## hexagonal Mo3Rh2Ni intermetallic (space group P-6m2, No. 187)
MACE-MPA-0 (machine-learned potential) results
remark: without LO-TO splitting
highest phonon wavenumber at q = 0 (without LO–TO splitting): 193 cm^-1

## orthorhombic Ta3CoAu2Zn6 intermetallic (space group Cmmm, No. 65)
PET-OMat-S (machine-learned potential) results
remark: not the ground state; without LO-TO splitting
highest phonon wavenumber at q = 0 (without LO–TO splitting): 197 cm^-1

## monoclinic AuInGa2 intermetallic (space group P21/m, No. 11)
r²SCAN results
N(EF) with SOC: 0.31 per eV per atom

## amorphous hafnium yttrium magnesium oxide (Y/(Hf+Y+Mg) = 0.17, Mg/(Hf+Y+Mg) = 0.15)
r²SCAN results
remark: a learned potential made the glass
static relative permittivity εr: 18.763